We ran PET-MAD-S 1.6 (machine-learned potential) on Cu₂ZnSnSe₃S [Cm, no. 8] and found that its unit-cell volume (16 atoms) is 356.7 Å³.
We ran r2SCAN meta-GGA on the cesium cerium oxide CsCe₂₄O₄₈ [C2/m, no. 12] and found that its unit-cell volume is 2190 Å³ and its number of formula units Z is 2.
We ran PET-OMAD-S (machine-learned potential) on Nb2AuC [P63/mmc] and found that its unit-cell volume is 116.7 Å³ and its number of formula units Z is 2.
We ran r2SCAN+rVV10 on LiH₆AsO₆ [P2₁, no. 4] and found that its unit-cell volume (Z = 2) is 197.1 Å³.